When SnSiO4 [P21/c] is calculated with PET-OMAD-S (machine-learned potential), the unit cell volume is 117.9 Å³, the number of formula units Z is 2 and the volume per atom is 9.822 Å³.
We ran PET-OMAD-S+D3(BJ) (machine-learned potential) on AuYO2 [P63/mmc] and found that its cell volume V (8 atoms) is 126.3 Å³ and its volume per atom is 15.79 Å³.
We ran PET-OMat-S (machine-learned potential) on AgMo [Pm-3m] and found that its unit cell volume is 33.29 Å³, its number of formula units Z is 1 and its volume per atom is 16.64 Å³.
When Ba2OTe [P4/nmm] is calculated with HSEsol, the unit cell volume (8 atoms) is 248.0 Å³.